Calculated properties

We ran vdW-DF3-opt2 on Na2BeZnP2 (space group Ibam) and found that its magnetization M is 0.0 μ_B/atom.
When Mn$_{2}$Cl$_{5}$ (space group Cc, #9) is calculated with r²SCAN+U+rVV10, the magnetization M is 0.0 μ_B/atom.
When PtRhHfSc (space group F$\bar{4}$3m, #216) is calculated with DFT (PBEsol), the magnetization M is 0.0 μ_B/atom.
When Y3Rh3Ga8 (space group Immm) is calculated with r2SCAN meta-GGA, the magnetization M is 0.0 μ_B/atom.
When CsLuTe2 (space group R-3m) is calculated with r2SCAN meta-GGA, the magnetization M is 0.0 μ_B/atom.
When AlGaO$_{3}$ (space group R$\bar{3}$, #148) is calculated with HSE06 hybrid DFT, the magnetization M is 0.0 μ_B/atom.
We ran r2SCAN meta-GGA on MgGe2F6 (space group C2/c) and found that its magnetization M is 0.0 μ_B/atom.
We ran r²SCAN+rVV10 on TbOCl (terbium oxychloride) (space group R$\bar{3}$m, #166) (remark: 4f moments left out) and found that its magnetization M is 0.0 μ_B/atom.
We ran r2SCAN meta-GGA on arsenopyrite-type OsAsS and found that its magnetization M is 0.0 μ_B/atom.
When CoRbCsH$_{5}$ (space group Amm2, #38) is calculated with r2SCAN meta-GGA, the magnetization M is 0.0 μ_B/atom.
We ran DFT (PBE) on Co$_{4}$Fe$_{3}$Si (space group Im$\bar{3}$m, #229) and found that its magnetization M is 1.8 μ_B/atom.
We ran HSEsol on NbS$_{2}$I$_{2}$ (space group P$\bar{1}$, #2) and found that its magnetization M is 0.0 μ_B/atom.
When Sn$_{7}$Rh$_{5}$ (space group I4mm, #107) is calculated with r2SCAN meta-GGA, the magnetization M is 0.0 μ_B/atom.
When CsRbPb2Br6 (space group I-42m) is calculated with r²SCAN+rVV10, the magnetization M is 0.0 μ_B/atom.
When Fe$_{4}$La$_{3}$SrO$_{12}$ (space group Pm, #6) is calculated with r²SCAN+U, the magnetization M is 0.0 μ_B/atom.
When Ba$_{2}$KSbO (space group Cmcm, #63) is calculated with r²SCAN+rVV10, the magnetization M is 0.0 μ_B/atom.